## SrMgGe (No. 129)
PBE results
D_calc: 3.84 g/cc
energy above the lowest-energy combination of other phases: -97 meV/atom
crystal binding energy relative to isolated atoms: 2.83 eV per atom
electronic DOS g(E_F): 0.06 per eV per atom

## (ClO2F)(ClF) (No. 1)
r2SCAN+rVV10 results
D_calc: 2.29 g/cc
crystal binding energy relative to isolated atoms: 2.04 eV per atom

## Li2WO4·H2O (No. 4)
r2SCAN results
D_calc: 3.79 g/cc
energy above the lowest-energy combination of other phases: 13 meV/atom
crystal binding energy relative to isolated atoms: 5.00 eV per atom

## OsAlSi (P213)
PBE results
D_calc: 8.42 g/cc
energy above the lowest-energy combination of other phases: 304 meV/atom
crystal binding energy relative to isolated atoms: 5.65 eV per atom
electronic DOS g(E_F): 0.46 per eV per atom